We ran BLYP on neutral antisite Cs on the Sr sublattice in tetragonal CsSrF3 (P4/mbm) (40-atom host supercell, chemical potentials taken from the elemental phases) (remark: doubtful: it includes the strain energy of another functional's geometry) and found that its formation energy is 7.58 eV.
When the neutral Ca self-interstitial in tetragonal Ca2ZnSn (P4/mmm) (32-atom host supercell, chemical potentials taken from the elemental phases) is calculated with r2SCAN meta-GGA, the formation energy is 1.02 eV.
When the neutral Ti vacancy (next to 12 Ti) in tetragonal Ti4Zn (I4/mmm) (supercell of 25 atoms, under titanium-rich conditions) is calculated with r2SCAN+D3(BJ), the formation energy is 2.59 eV.
When a neutral O vacancy (site 1 of 3) in Hf3VO8 (C2/m) (36-atom cell, from the pure elements) is calculated with HSE06 hybrid DFT (remark: doubtful: it includes the strain energy of another functional's geometry), the formation energy is 4.33 eV.
We ran TM on a neutral Pt-on-Hf antisite in Hf2V3Pt (R-3m) (24-atom cell, from the pure elements) and found that its formation energy is 0.68 eV.
We ran vdW-DF3-opt1 on neutral antisite Ga on the Ge sublattice in rhombohedral GaGeSe (R-3m) (24-atom host supercell, chemical potentials taken from the elemental phases) (remark: doubtful: it includes the strain energy of another functional's geometry) and found that its formation energy is 0.45 eV.
When the neutral Zr vacancy in trigonal Hf3Zr3NiSb2 (P31m) (27-atom host supercell, chemical potentials taken from the elemental phases) is calculated with DFT (PBEsol), the formation energy is 3.14 eV.
When the neutral Se vacancy (next to 3 Cu and 1 In) in monoclinic Cu2InSe2S (Cc) (36-atom host supercell, chemical potentials taken from the elemental phases) is calculated with r2SCAN meta-GGA, the formation energy is 1.99 eV.